r2SCAN run on BaCm2Si3O10 [P21/m] finished: Cm spin moment magnitude (with SOC) = 6.16 Bohr magnetons
r2SCAN+rVV10 run on FeIn2Se3Te [P1] finished: magnitude of the Fe spin magnetic moment with spin-orbit coupling = 3.32 Bohr magnetons
r2SCAN+U run on MnHfTaO6 [P42nm] finished: magnitude of the Mn spin magnetic moment with spin-orbit coupling = 3.41 Bohr magnetons
r2SCAN+rVV10 run on LiPuSnCl6 [P-31c] finished: magnitude of the Pu spin magnetic moment with spin-orbit coupling = 4.54 Bohr magnetons, total spin moment (SOC included) = 4.86 μB per formula unit
r2SCAN run on N2SbU2 [I4/mmm] finished: magnitude of the U spin magnetic moment with spin-orbit coupling = 1.23 Bohr magnetons, magnitude of the Sb spin magnetic moment with spin-orbit coupling = 0.19 Bohr magnetons, total spin moment (SOC included) = 2.80 μB per formula unit
r2SCAN+U run on Li2CaUF8 [I-4] finished: magnitude of the U spin magnetic moment with spin-orbit coupling = 1.59 Bohr magnetons, total spin moment (SOC included) = 1.88 μB per formula unit
r2SCAN+U run on Cs3CuF9Pb2 [C2/m] finished: magnitude of the Cu spin magnetic moment with spin-orbit coupling = 0.79 Bohr magnetons
r2SCAN+U run on CaNiO8Pt3 [R-3m] finished: magnitude of the Ni spin magnetic moment with spin-orbit coupling = 1.72 Bohr magnetons